Simulation summary

With hybrid DFT (HSE06), we obtain for Cu2SiS3 (space group Cmc2_1) a volume of the unit cell of 428.6 Å³ and a number of formula units Z of 4.
Calculations on Ti2InZn (space group P4/mmm) with PET-OMat-S (machine-learned potential) yield a volume of the conventional unit cell (4 atoms) of 69.77 Å³.
Calculations on SiSn (space group P-6m2) with TM yield a unit-cell volume of 106.2 Å³ and a number of formula units Z of 2.
Calculations on V4Rh (space group I4/m) with DFT (r2SCAN) yield a unit cell volume of 131.7 Å³ and a number of formula units Z of 2.